Simulation summary

According to r²SCAN, Ba2MgP2 (Cmc21) has a volume of the conventional unit cell (20 atoms) of 612.9 Å³.
According to r²SCAN+D4+SOC, orthorhombic MgSiPBi (No. 24) has a volume of the conventional unit cell of 412.9 Å³ and a number of formula units Z of 4.
At the GGA-PBEsol level, CdSb2PbO6 (R3) shows a volume of the conventional unit cell (hexagonal axes) of 471.6 Å³ and a number of formula units Z of 3.
According to HSE06, rhombohedral RbNaPb2O3 (No. 155) has a volume of the conventional unit cell (hexagonal axes, Z = 3) of 465.1 Å³ and a volume per atom of 22.15 Å³.
According to LDA, monoclinic NiInSn (No. 8) has a volume of the conventional unit cell of 336.8 Å³ and a number of formula units Z of 6.
According to GGA-PBE, Te (C2/m) has a volume of the conventional unit cell of 197.8 Å³ and a number of atoms in the cell of 6.
At the r²SCAN+D3(BJ) level, rhombohedral ordered Ta0.25Nb0.75Se2 (No. 166) shows a volume of the conventional unit cell (hexagonal axes) of 806.9 Å³ and a number of atoms in the cell of 36.
According to SCAN, strontiofluorite (SrF2) has a volume of the conventional unit cell of 193.3 Å³ and a number of formula units Z of 4.
According to r²SCAN+rVV10, Na5UTe5 (C2/m) has a volume of the conventional unit cell (Z = 2) of 750.6 Å³.
According to GGA-PBE, orthorhombic Pt2SnSi (No. 26) has a volume of the conventional unit cell of 145.1 Å³, a number of formula units Z of 2 and a volume per atom of 18.14 Å³.
At the revPBE level, trigonal BiTeI (No. 156) (remark: it relaxed far from the starting structure) shows a volume of the conventional unit cell (Z = 1) of 169.3 Å³.
According to OFR2, AlNbO4 (F-43m) has a volume of the conventional unit cell of 567.5 Å³, a number of atoms in the cell of 24 and a volume per atom of 23.65 Å³.
According to SevenNet-l3i5 (machine-learned potential), tetragonal AuCuIn2Se4 (No. 82) has a volume of the conventional unit cell of 434.5 Å³, a number of formula units Z of 2 and a volume per atom of 27.16 Å³.
At the GGA-PBEsol level, monoclinic GeSi3 (No. 10) shows a volume of the conventional unit cell of 165.1 Å³, a number of formula units Z of 2 and a volume per atom of 20.64 Å³.
According to r²SCAN+U+rVV10, monoclinic CuFe3(PO4)4 (No. 6) has a volume of the conventional unit cell (Z = 1) of 264.0 Å³.
At the r²SCAN level, monoclinic Al6N5As (No. 8) shows a volume of the conventional unit cell of 288.3 Å³ and a number of formula units Z of 2.
At the CHGNet 0.3.0 (machine-learned potential) level, trigonal TaSiCSn (No. 156) shows a volume of the conventional unit cell of 204.9 Å³ and a number of atoms in the cell of 12.
According to SevenNet-l3i5 (machine-learned potential), monoclinic Cs3RbAg2P2 (No. 6) has a volume of the conventional unit cell of 288.2 Å³ and a number of formula units Z of 1.
At the GGA-PBEsol level, CsHg2InTe4 (I222) shows a volume of the conventional unit cell (16 atoms) of 619.7 Å³.
According to GGA-PBEsol, cubic NiSeO (No. 198) has a volume of the conventional unit cell (12 atoms) of 149.1 Å³.
According to GGA-PBE, Pd3Sn (P-6m2) has a volume of the conventional unit cell of 71.74 Å³, a number of atoms in the cell of 4 and a volume per atom of 17.94 Å³.
At the GGA-PBEsol level, orthorhombic MgCdGa2Al2O8 (No. 44) shows a volume of the conventional unit cell of 294.9 Å³, a number of atoms in the cell of 28 and a volume per atom of 10.53 Å³.
According to r²SCAN+U, CaCr2O4 (Pmmn) has a volume of the conventional unit cell of 327.6 Å³, a number of formula units Z of 4 and a volume per atom of 11.70 Å³.
According to r²SCAN, orthorhombic Ca2Ni3B6 (No. 65) has a volume of the conventional unit cell of 230.6 Å³ and a number of atoms in the cell of 22.
At the r²SCAN+U level, CuFeO(PO4) (Pnma) shows a volume of the conventional unit cell of 347.2 Å³, a number of atoms in the cell of 32 and a volume per atom of 10.85 Å³.
According to GGA-PBE, tetragonal Na3Ag2F5 (No. 139) has a volume of the conventional unit cell of 287.5 Å³ and a number of atoms in the cell of 20.
At the MACE-MPA-0+D3(BJ) (machine-learned potential) level, monoclinic Y7AlN8 (No. 8) shows a volume of the conventional unit cell (32 atoms) of 515.4 Å³.
According to GGA-PBEsol, cubic ZrRuCoGa (No. 216) has a volume of the conventional unit cell (Z = 4) of 227.9 Å³ and a volume per atom of 14.24 Å³.
According to r²SCAN+rVV10, monoclinic Cs2LiCu2Br6 (No. 12) has a volume of the conventional unit cell (22 atoms) of 669.2 Å³ and a volume per atom of 30.42 Å³.
At the r²SCAN level, orthorhombic La4CoPd3 (No. 25) shows a volume of the conventional unit cell of 199.4 Å³ and a number of atoms in the cell of 8.
According to r²SCANh, cubic KNbO3 (No. 221) has a volume of the conventional unit cell (Z = 1) of 63.20 Å³.
At the GGA-PBE level, trigonal Al3PAsSb (No. 156) shows a volume of the conventional unit cell of 148.1 Å³, a number of formula units Z of 1 and a volume per atom of 24.69 Å³.